Computed values

r2SCAN+rVV10 with HSE06 band edges gives a hydrogen interstitial (H_i) in trigonal SbI3 a (-/+) CTL above the VBM of 1.31 eV and a (-/+) CTL below the CBM of 1.30 eV.

DD-RSH-CAM predicts that an aluminum dopant on a zirconium site (AlZr) in monoclinic W3ZrFr2O12 (space group C2, #5) (remark: further charges may be stable) has a (-/2+) CTL above the VBM of 2.45 eV and a (-/2+) CTL below the CBM of 3.19 eV.